Simulation summary

Calculations on C6H6Br2 (No. 154) with r2SCAN+rVV10 shifted to the HSE06 gap yield a refractive index at 589 nm (across c) of 1.84 and a refractive index at 589 nm (along c) of 2.65.

Calculations on C20H14Cl6Hg3N4 (No. 2) with r2SCAN+rVV10 shifted to the HSE06 gap yield a refractive index at 589 nm (at 22° from a) of 1.79, a refractive index at 589 nm (at 24° from b) of 2.04 and a refractive index at 589 nm (at 21° from c) of 2.57.

Calculations on NdBrF2 (No. 166) with r2SCAN+rVV10 shifted to the HSE06 gap yield a refractive index at 589 nm (across c) of 1.84 and a refractive index at 589 nm (along c) of 1.83.

With r2SCAN shifted to the HSE06 gap, we obtain for Ba2Nb2O7 (No. 12) a refractive index at 589 nm (at 22° from a) of 1.77, a refractive index at 589 nm (along b) of 1.85 and a refractive index at 589 nm (at 33° from c) of 1.85.

With r2SCAN+U shifted to the HSE06 gap, we obtain for Sr4Fe4O11 (Cmmm) a refractive index at 589 nm (along a) of 2.55, a refractive index at 589 nm (along b) of 4.44 and a refractive index at 589 nm (along c) of 4.19.

With r2SCAN+rVV10 shifted to the HSE06 gap, we obtain for Rb2SmAcTe4 (No. 10) a refractive index at 589 nm (perpendicular to the ab plane) of 2.50, a refractive index at 589 nm (along b) of 2.74 and a refractive index at 589 nm (along a) of 2.74.

Calculations on BaAg6O4 (Pnna) with r2SCAN shifted to the HSE06 gap yield a refractive index at 589 nm (along a) of 2.66, a refractive index at 589 nm (along b) of 2.68 and a refractive index at 589 nm (along c) of 2.65.

With r2SCAN+rVV10 shifted to the HSE06 gap, we obtain for C14H13N2O6V (No. 2) a refractive index at 589 nm (at 39° from a) of 1.67, a refractive index at 589 nm (at 42° from c) of 2.11 and a refractive index at 589 nm (at 32° from b) of 2.78.

Calculations on Cs2AmTe3O12 (R-3m) with r2SCAN shifted to the HSE06 gap yield a refractive index at 589 nm (across c) of 1.88 and a refractive index at 589 nm (along c) of 1.98.

Calculations on LiInSn2Br6 (R3) with r2SCAN+rVV10 shifted to the HSE06 gap yield a refractive index at 589 nm (across c) of 2.46 and a refractive index at 589 nm (along c) of 2.52.

Calculations on C13H19N5O3 (No. 2) with r2SCAN+rVV10 shifted to the HSE06 gap yield a refractive index at 589 nm (at 21° from c) of 1.50, a refractive index at 589 nm (at 47° from a) of 1.76 and a refractive index at 589 nm (at 27° from b) of 1.78.

Calculations on Co2RhS4 (No. 74) with r2SCAN shifted to the HSE06 gap yield a refractive index at 589 nm (along a) of 3.04, a refractive index at 589 nm (along b) of 3.97 and a refractive index at 589 nm (along c) of 3.40.

With r2SCAN shifted to the HSE06 gap, we obtain for Na2Si2O5 (No. 33) a refractive index at 589 nm (along a) of 1.51, a refractive index at 589 nm (along b) of 1.53 and a refractive index at 589 nm (along c) of 1.51. Measurements on Na2Si2O5 (orthorhombic, Pbcn) find a refractive index of 1.51 (at 589 nm, higher of two listed indices) and a refractive index of 1.5 (at 589 nm, lower of two listed indices).

With r2SCAN+rVV10 shifted to the HSE06 gap, we obtain for CmSCl (No. 14) a refractive index at 589 nm (perpendicular to the bc plane) of 2.19, a refractive index at 589 nm (along c) of 2.34 and a refractive index at 589 nm (along b) of 2.36.

Calculations on C4H14F6N2O6P2U2 (No. 14) with r2SCAN+rVV10 shifted to the HSE06 gap yield a refractive index at 589 nm (at 44° from c) of 1.60, a refractive index at 589 nm (along b) of 1.64 and a refractive index at 589 nm (at 30° from a) of 1.64.

Calculations on Li4CrReO6 (No. 5) with r2SCAN+U shifted to the HSE06 gap yield a refractive index at 589 nm (at 32° from b) of 1.10, a refractive index at 589 nm (nearly perpendicular to the ab plane) of 1.71 and a refractive index at 589 nm (at 32° from a) of 2.23.

With r2SCAN+rVV10 shifted to the HSE06 gap, we obtain for C24H16FeN10Se2 (No. 2) a refractive index at 589 nm (at 31° from b) of 1.86, a refractive index at 589 nm (at 47° from a) of 2.22 and a refractive index at 589 nm (at 51° from c) of 2.32.

With r2SCAN shifted to the HSE06 gap, we obtain for Dion–Jacobson RbCa2Ta3O10 a refractive index at 589 nm (across c) of 1.96 and a refractive index at 589 nm (along c) of 2.01.

With r2SCAN shifted to the HSE06 gap, we obtain for MgIrTlH6 (P312) a refractive index at 589 nm (across c) of 2.26 and a refractive index at 589 nm (along c) of 2.44.

With r2SCAN shifted to the HSE06 gap, we obtain for Ag3Br2F (No. 36) a refractive index at 589 nm (along a) of 2.27, a refractive index at 589 nm (along b) of 2.24 and a refractive index at 589 nm (along c) of 2.23.

Calculations on Cd3Te2S (No. 156) with r2SCAN+rVV10 shifted to the HSE06 gap yield a refractive index at 589 nm (across c) of 2.72 and a refractive index at 589 nm (along c) of 2.83.

With r2SCAN shifted to the HSE06 gap, we obtain for BaZnOSe (No. 156) a refractive index at 589 nm (across c) of 2.42 and a refractive index at 589 nm (along c) of 2.12.

Calculations on Tl3Tb2YS6 (No. 12) with r2SCAN+rVV10 shifted to the HSE06 gap yield a refractive index at 589 nm (along a) of 2.74, a refractive index at 589 nm (along b) of 2.74 and a refractive index at 589 nm (perpendicular to the ab plane) of 2.83.

With r2SCAN+rVV10 shifted to the HSE06 gap, we obtain for Li2CuPuCl8 (No. 2) a refractive index at 589 nm (at 45° from a) of 1.89, a refractive index at 589 nm (at 37° from c) of 2.08 and a refractive index at 589 nm (at 41° from b) of 2.18.